Simulation summary

With r2SCAN meta-GGA, we obtain for RuCuTeO6 (C2/c) an isochoric molar heat capacity at 50 K of 26.1 J/(mol K), an isochoric molar heat capacity at 100 K of 66.6 J/(mol K), an isochoric molar heat capacity at 200 K of 133.2 J/(mol K), an isochoric molar heat capacity at 298 K of 170.1 J/(mol K), an isochoric molar heat capacity at 600 K of 207.9 J/(mol K) and an isochoric molar heat capacity at 1000 K of 218.7 J/(mol K).
Calculations on Cu4NiSc5 (P4/mmm) with r2SCAN meta-GGA yield an energy above the convex hull of 2 meV per atom, an atomization energy per atom of 4.34 eV/atom, a N(EF) of 0.62 per eV per atom, a γ_band of 14.7 mJ/(mol K²) and a crystal density of 5.35 g cm⁻³.